DFT results

gallium(III) selenide (Ga2Se3) (space group P6_122, hexagonal) | PET-OMat-S (machine-learned potential) | conventional cell volume (Z = 6): 795.0 Å³
Pd2Ge (space group I4/mmm) | r2SCAN | conventional cell volume: 98.84 Å³ | number of formula units Z: 2
ScTaS2 (space group P-6m2) | r2SCAN | conventional cell volume (Z = 1): 65.40 Å³ | volume per atom: 16.35 Å³
ordered Zn2Ge0.5Si0.5O4 (space group I-4, tetragonal) | r2SCAN | conventional cell volume (28 atoms): 327.0 Å³ | volume per atom: 11.68 Å³
Ge2O8SnZr (space group Cmmm, orthorhombic) | PBE | conventional cell volume (24 atoms): 276.2 Å³ | volume per atom: 11.51 Å³
AgCuGa2STe3 (space group Cm, monoclinic) | LDA | conventional cell volume: 400.5 Å³ | number of formula units Z: 2
Cl3CsCu2 (space group Cmcm, orthorhombic) | r2SCAN+rVV10 | conventional cell volume: 592.8 Å³ | number of atoms in the cell: 24 | volume per atom: 24.70 Å³
WMoN2 (space group Pmm2) | PBE | conventional cell volume: 41.20 Å³ | number of formula units Z: 1